MnBa₂S₃ [Pnma] / DFT (r2SCAN) / total spin moment per formula unit 0.00 μB
BiIn₂BaSb [P3̄m1] / r²SCAN+rVV10 / magnetic moment 0.00 μB per formula unit
γ-GaSe [R3m] / r²SCAN+rVV10 / magnetic moment 0.00 μB per formula unit